r²SCAN run on La-In-Sn compound La2InSn2 in P4/mbm, No. 127 finished: mean Bader charge (La) = 1.36 e, mean Bader charge (In) = -0.45 e, mean Bader charge (Sn) = -1.13 e
r²SCAN+rVV10 run on In2O3(100) [Ia-3] on a CsCuO(100) [Cmcm] substrate finished: work of separation = 1.14 J/m², shortest distance across = 2.12 Å, interface dipole = 2.22 eV
r²SCAN+rVV10 run on γ-nitrogen (N) finished: hole mass (in the ab plane) = 4.9 m_e, hole mass (along c) = 33 m_e
r²SCAN+U run on Mn5Fe4O12 (manganese iron oxide) in P-1, No. 2 finished: shear modulus = 59 GPa, Young's modulus = 157 GPa
r²SCAN+rVV10 run on Cs2AgNbS4 (cesium silver niobium sulfide) in Fddd, No. 70 finished: electron mass (along a) = 2.2 m_e, electron mass (along b) = 4.9 m_e, electron mass (along c) = 6.2 m_e
r²SCAN+rVV10 run on Ba8IrO2 (barium iridium oxide) in C2/m, No. 12, (110) surface plane, outermost layer Ba, subsurface Ba and O finished: outer atoms move out from slab middle (Ba) = -0.03 Å
r²SCAN+D3(BJ)-ATM run on MgSc2InN (magnesium scandium indium nitride) in P4/mmm, No. 123 finished: density of states within about 0.4 eV of the Fermi level = 0.197 states/eV per atom
EAM (force field) run on Ni9Cu2Ag in C2/m finished: transverse speed of sound in a polycrystal = 2.593 km/s, elastic Debye temperature = 380.8 K